Computed values

ordered Ga0.5Al0.5Se0.5S0.5 (P3m1); r²SCAN and r²SCAN+rVV10 (remark: signs depend on the cell's orientation); electrons' part of the Pockels coefficient (r33) -1.39 pm/V; electrons' part of the Pockels coefficient (r22) -0.98 pm/V; electrons' part of the Pockels coefficient (r51) 0.66 pm/V; electrons' part of the Pockels coefficient (r13) 0.50 pm/V
Ba2F5O2V (P-1); r2SCAN; bulk over shear modulus 2.65; longitudinal sound speed 3.90 km/s; transverse sound speed 1.95 km/s; mean sound speed 2.19 km/s; Debye temperature 259 K; minimum lattice thermal conductivity 0.68 W/(m K)
platinum titanium oxide (Pt2TiO6) (Cmmm); HSE06; magnetic moment 0.00 μB per atom
cubic BaO (100) with a B1 KF (100) overlayer; r²SCAN+rVV10; work of separation 0.771 J/m²; shortest distance across 2.75 Å; interface dipole -0.222 eV